Simulation summary

formula; symmetry; case; observed; functional; remark; result
Au3Si; R-3m; no spin; -; r2SCAN; -; "mass per unit volume 11.58 g/cm³; crystal binding energy relative to isolated atoms 3.63 eV atom⁻¹; Fermi-level density of states 0.346 per eV per atom"
As43Se25Te32 glass; -; -; -; r²SCAN+rVV10; a learned potential made the glass; "mass density ρm 4.995 g/cm³; modulus of elasticity 17.532 GPa; mean coordination number 2.466; average distance between bonded atoms 2.557 Å; ΔE_form 0.060 eV atom⁻¹"
Zn3GeO5; P21/c; -; -; r2SCAN; -; "mass per unit volume 5.35 g/cm³; energy relative to competing phases 33 meV per atom; crystal binding energy relative to isolated atoms 4.19 eV atom⁻¹"
Mo3Re2Tc3; R32; -; -; r2SCAN; -; "mass per unit volume 13.17 g/cm³; energy relative to competing phases 36 meV per atom; crystal binding energy relative to isolated atoms 6.32 eV atom⁻¹; Fermi-level density of states 0.84 per eV per atom"
calcite-type VBO3; R-3c; -; -; r²SCAN+U+rVV10; -; "mass per unit volume 4.08 g/cm³; energy relative to competing phases -44 meV per atom"
Sc5Co2Bi; P4/mmm; -; -; r²SCAN+rVV10; -; "mass per unit volume 5.82 g/cm³; energy relative to competing phases 15 meV per atom; crystal binding energy relative to isolated atoms 4.59 eV atom⁻¹; Fermi-level density of states 0.36 per eV per atom"
LaPt2GaGe; P4/nmm; -; -; r2SCAN; -; mass per unit volume 11.5 g/cm³
Cu2MgO4; I4_1/a; -; -; r²SCAN+U; -; "mass per unit volume 5.33 g/cm³; energy relative to competing phases 3 meV per atom"
GaMoSbSe5; P1; -; -; r²SCAN+rVV10; -; "mass per unit volume 5.74 g/cm³; energy relative to competing phases 39 meV per atom; crystal binding energy relative to isolated atoms 3.72 eV atom⁻¹"
NbO2F; Im-3; -; NbO2F (cubic, Pm-3m): density 4 g/cm³ (298 K); r2SCAN; -; "mass per unit volume 3.04 g/cm³; energy relative to competing phases 55 meV per atom; crystal binding energy relative to isolated atoms 6.29 eV atom⁻¹"
In2O3-Ga2O3-HfO2 glass (molar ratio 49.5:33.9:16.5); -; -; -; r²SCAN+rVV10; a learned potential made the glass; dens. 6.61 g/cm³
In2Al4O9; P-3c1; -; -; r2SCAN; -; "mass per unit volume 5.42 g/cm³; energy relative to competing phases 79 meV per atom; crystal binding energy relative to isolated atoms 5.73 eV atom⁻¹"
LuCuGe; P-6m2; -; -; r2SCAN; -; "mass per unit volume 9.62 g/cm³; energy relative to competing phases 62 meV per atom; crystal binding energy relative to isolated atoms 4.68 eV atom⁻¹; Fermi-level density of states 0.40 per eV per atom"
CrTiSnO6; P4_2nm; -; -; r²SCAN+U; -; mass per unit volume 5.44 g/cm³
Y2IrCu; P21/m; -; -; r2SCAN; -; "mass per unit volume 8.39 g/cm³; energy relative to competing phases -10 meV per atom; crystal binding energy relative to isolated atoms 5.45 eV atom⁻¹; Fermi-level density of states 0.77 per eV per atom"
SrRuO3; C2/c; -; SrRuO3 (orthorhombic, Pnma): density 6.484 g/cm³; r2SCAN; elastically unstable; mass per unit volume 5.64 g/cm³
Ag2CuAsSe4; I-4; -; -; r²SCAN+rVV10; -; mass per unit volume 5.82 g/cm³
Mo3PN4; R3m; -; -; r²SCAN+rVV10; -; "mass per unit volume 7.36 g/cm³; energy relative to competing phases 64 meV per atom; crystal binding energy relative to isolated atoms 5.66 eV atom⁻¹; Fermi-level density of states 0.17 per eV per atom"
AgRuTaO5; Imma; -; -; r2SCAN; -; "mass per unit volume 8.08 g/cm³; energy relative to competing phases 127 meV per atom; crystal binding energy relative to isolated atoms 5.63 eV atom⁻¹"
Zn4SnO5; Pca2_1; -; -; r²SCAN+rVV10; -; "mass per unit volume 5.79 g/cm³; energy relative to competing phases 17 meV per atom; crystal binding energy relative to isolated atoms 4.05 eV atom⁻¹"
LiGeSbSe3; P1; -; -; r²SCAN+rVV10; -; "mass per unit volume 5.19 g/cm³; energy relative to competing phases 29 meV per atom; crystal binding energy relative to isolated atoms 3.30 eV atom⁻¹"
Cs2HfI4Br2; Imm2; -; -; r²SCAN+rVV10; -; "mass per unit volume 5.03 g/cm³; energy relative to competing phases 9 meV per atom; crystal binding energy relative to isolated atoms 3.50 eV atom⁻¹"
Co4Ga3Ge; Im-3m; -; -; r2SCAN; -; "mass per unit volume 9.17 g/cm³; energy relative to competing phases 45 meV per atom; crystal binding energy relative to isolated atoms 4.04 eV atom⁻¹; Fermi-level density of states 0.25 per eV per atom"
Al0.59Zr0.17Ti0.16Sr0.08O1.625 glass; -; -; -; r²SCAN+rVV10; a learned potential made the glass; "mass density ρm 3.827 g/cm³; modulus of elasticity 127 GPa; average cation coordination number 5.19; average distance between bonded atoms 1.979 Å; ΔE_form -3.33 eV atom⁻¹"
non-crystalline B20Co10Fe57P13; -; -; -; r2SCAN; a learned potential made the glass; dens. 7.01 g/cm³
ZnCo3Fe8O16; P-4m2; -; -; r²SCAN+U; -; "mass per unit volume 5.20 g/cm³; energy relative to competing phases 8 meV per atom"
Si0.79Ca0.21OxNy glass (N/(N+O) = 0.56); -; -; -; r²SCAN+rVV10; a learned potential made the glass; "mass density ρm 2.824 g/cm³; modulus of elasticity 138.408 GPa; average cation coordination number 4.379; average distance between bonded atoms 1.914 Å; ΔE_form -1.959 eV atom⁻¹"
HfTi2; P6/mmm; -; -; r2SCAN; -; "mass per unit volume 7.94 g/cm³; energy relative to competing phases -19 meV per atom; crystal binding energy relative to isolated atoms 5.28 eV atom⁻¹; Fermi-level density of states 0.57 per eV per atom"
MnOs8Cu; P-3m1; -; -; r2SCAN; -; "mass per unit volume 19.65 g/cm³; energy relative to competing phases 33 meV per atom; crystal binding energy relative to isolated atoms 7.20 eV atom⁻¹; Fermi-level density of states 0.56 per eV per atom"
OsSn; P2_13; -; -; r2SCAN; -; "mass per unit volume 14.71 g/cm³; average nearest-neighbor distance ⟨dNN⟩ 2.687 Å; a-axis lattice constant 5.187 Å; mean bond length between the Sn site and its 4 nearest neighbours 2.688 Å"
LiBe2BO4; I-42m; -; -; r2SCAN; -; "mass per unit volume 2.99 g/cm³; crystal binding energy relative to isolated atoms 6.08 eV atom⁻¹"
ZnAgVO4; I-4; -; -; r2SCAN; -; "mass per unit volume 4.530 g/cm³; average nearest-neighbor distance ⟨dNN⟩ 1.841 Å; a-axis lattice constant 4.960 Å; lattice parameter c 8.586 Å; mean bond length between the Zn site and its 4 nearest neighbours 1.935 Å"